| Compound | Symmetry | Functional | Result |
|---|---|---|---|
| In5Ga2N7 | R3m | GGA-PBEsol | cell volume V (hexagonal axes) 601.0 Å³; number of formula units Z 3 |
| HfZn7 | Fm-3m | r2SCAN+SOC | conventional cell volume 499.5 Å³; number of atoms in the cell 32 |
| Cr3Si-type V3Pt | - | BLYP | volume of the conventional unit cell 115.8 Å³; number of atoms in the cell 8 |
| cubic Sc2CuAu | Fm-3m | r²SCAN | unit cell volume (16 atoms) 291.8 Å³ |